Simulation summary

Calculations on monoclinic ordered Cs₁.₅Na₀.₅US₃ [C2/m] with r2SCAN+rVV10 yield a dNN(U–S) of 2.72 Å, a dNN(Na–S) of 2.93 Å and a dNN(Cs–S) of 3.37 Å.
Calculations on Cs6MnTe4 [P63mc] with r2SCAN+rVV10 yield a dNN(Mn–Te) of 2.80 Å and a dNN(Cs–Te) of 3.76 Å.
Calculations on triclinic C₁₁H₁₂N₄O₃S [P1̄] with r2SCAN+rVV10 yield a dNN(C–S) of 1.77 Å.
With r2SCAN meta-GGA, we obtain for orthorhombic calcium gold silicide (Ca₂AuSi₃) [Fmmm] a shortest Si–Si bond length of 2.32 Å, a dNN(Au–Si) of 2.41 Å, a dNN(Ca–Si) of 3.18 Å and a dNN(Ca–Au) of 3.22 Å.
Calculations on HfZr5N5 [C2/m] with r2SCAN meta-GGA yield a dNN(Hf–N) of 2.22 Å and a dNN(Zr–N) of 2.24 Å.
With r2SCAN meta-GGA, we obtain for Am2Pd3AuSi4 [P-4m2] a shortest Si–Si bond length of 2.35 Å, a dNN(Pd–Si) of 2.47 Å, a dNN(Au–Si) of 2.52 Å and a dNN(Am–Si) of 3.19 Å.
Calculations on Y2Co2Ge2C [C2/m] with r2SCAN meta-GGA yield a dNN(Co–C) of 1.76 Å, a dNN(Co–Ge) of 2.36 Å and a dNN(Y–C) of 2.58 Å.
With r2SCAN meta-GGA, we obtain for orthorhombic RbEuPO₄ [Pnma] a dNN(P–O) of 1.54 Å, a dNN(Eu–O) of 2.56 Å and a dNN(Rb–O) of 2.77 Å.